First-principles data

Within r2SCAN+rVV10 shifted to the HSE06 gap, Sr(OH)2·H2O (space group Pmc21) is found to have a refractive index n along [100] at λ = 589 nm of 1.61, a RI at 589 nm (along b) of 1.61 and an index of refraction for c-polarized light (589 nm) of 1.59.

Within r2SCAN shifted to the HSE06 gap, strontium stannate (space group Imma) is found to have a refractive index in the long-wavelength limit of 1.92, an optical permittivity ε_opt of 3.69, a n(589 nm) of 1.96, an optical birefringence (λ → ∞) of 0.020, a birefringence at 589 nm of 0.021 and an Abbe coefficient of 33.

The (100) surface of LaSF (space group P4/nmm) (ending in LaSF over LaSF) was studied in r2SCAN, where its surface energy γ equals 0.9 J/m2.

Within r2SCAN+rVV10 with HSE06 band edges, cubic MgSe₂(110) on a tetragonal HfO₂(100) substrate is found to have a valence band offset Ev(MgSe₂) − Ev(HfO₂) of 2.75 eV and a conduction band offset Ec(MgSe₂) − Ec(HfO₂) of -0.890 eV.

Within PBEsol+DMFT at 600 K with a fixed double counting, paramagnetic, Co₃Pd₃GeSi₂ (space group P6̄2m) (double counting: fixed, bands: pbesol, kelvin: 600) is found to have a band gap of the paramagnetic state from DMFT of 0.0 eV, a DMFT mass enhancement of 1.71, a DMFT Sommerfeld coefficient per mole of formula units of 36.4 mJ/(mol K²), a largest persistent on-site moment along one axis in the paramagnetic DMFT solution of 0.49 μB and a maximum instantaneous local moment along a single axis (DMFT) of 1.42 μB.

Within r2SCAN, intermetallic Hf₃Al (space group Pm3̄m) is found to have an absorption cross section per unit volume of a small sphere in water from 400 to 700 nm of 13 μm²/μm³ and an absorption cross section per unit volume of a small sphere in water from 700 to 1350 nm of 4.1 μm²/μm³.

the magnesium zinc silicide Mg₂ZnSi₂ (space group P1̄) was studied in r2SCAN, where its resistivity × MFP, worst axis equals 47.4 ×10⁻¹⁶ Ω m².

Within r2SCAN, La5B2N6 (space group C2/m) is found to have an intrinsic resistivity at 300 K of 57 μΩ cm.

CuIn₂GeO₆ (space group Pnma) was studied in r2SCAN, where its net magnetization equals 0.0 μ_B/atom.

P-type conduction in Bi₃O₄F (space group P2/c) was studied in r2SCAN+SOC, where its Seebeck coefficient S at T = 600 K and doping concentration 1e+18 cm⁻³ equals 686 μV K⁻¹, its Seebeck coefficient S at T = 600 K and doping concentration 1e+19 cm⁻³ equals 488 μV K⁻¹, its Seebeck coefficient S at T = 600 K and doping concentration 1e+20 cm⁻³ equals 290 μV K⁻¹ and its Seebeck coefficient S at T = 600 K and doping concentration 1e+21 cm⁻³ equals 101 μV K⁻¹.

ScInTe2 (space group R3m) was studied in HSE12s, where its theoretical band gap Eg equals 0.0 eV.

SrNiRuP2 (space group I-4m2) was studied in r2SCAN, where its net magnetization equals 0.1 μ_B/atom.

Ge₂V₂O₇ (space group C2/c) was studied in r2SCAN+U, where its 46 component of the elastic stiffness tensor in Voigt notation equals 11.6 GPa.

lithium ditungstate (space group P1̄) was studied in r2SCAN, where its centroid of the Li-projected phonon DOS equals 364 1/cm, its centroid of the W-projected phonon DOS equals 194 1/cm and its centroid of the O-projected phonon DOS equals 479 1/cm.

the manganese silicide Mn₅Si (space group P4/mmm) was studied in r2SCAN, where its N(EF) equals 0.56 per eV per atom.

orthorhombic zinc germanium nitride was studied in r2SCAN+rVV10, where its formation enthalpy equals -0.4 eV/atom.

Within r2SCAN+D3(BJ), C₂N₄O₄Se₃ (space group C2/c) (in the C₂N₄O₄S₃ lattice) is found to have an electron band mass of 1.90 m0.

Within r2SCAN+rVV10, P41212 SiO2(100) on F-43m AlP(110) is found to have a shortest nearest-neighbor distance across the interface of 1.74 angstrom.

silver pyrosulfate (space group P1̄) was studied in r2SCAN, where its theoretical band gap Eg equals 2.8 eV.

the scandium tungsten nitride ScWN₃ (space group P2₁/m) (at 600 kelvin) was studied in r2SCAN, where its phononic part of the thermal conductivity for heat flow along the crystallographic a axis equals 4.8 W/m-K, its lattice thermal conductivity along the b axis equals 9.0 W/m-K and its LTC along the c-axis equals 3.5 W/m-K.

BaCm(CO₃)₂F (space group R3̄m) was studied in r2SCAN, where its energy offset ΔE to the next same-spin valence band equals 0.07 eV.

intermetallic La₆MgGa₂ (space group Immm) was studied in r2SCAN, where its mean net atomic charge of La from Bader analysis equals 0.71 e, its mean net atomic charge of Mg from Bader analysis equals -1.02 e and its mean net atomic charge of Ga from Bader analysis equals -1.62 e.

Within r2SCAN, Fe₇₈Co₁₂B₁₀ glass (remark: a learned potential made the glass) is found to have a mass density ρm of 7.62 g/cm³.

Ti₂Co₂IrPtZn₂ (space group P4̄m2) was studied in r2SCAN, where its zz component of the Ti electric-field-gradient tensor in its principal axis system equals -0.80 ×10²¹ V/m², its EFG asymmetry (Ti) equals 0.90, its Ti NQCC (absolute value) equals 4.80 MHz, its position of the highest-frequency peak in the titanium NQR spectrum equals 0.939 MHz, its zz component of the Zn electric-field-gradient tensor in its principal axis system equals 0.69 ×10²¹ V/m² and its EFG asymmetry (Zn) equals 0.89.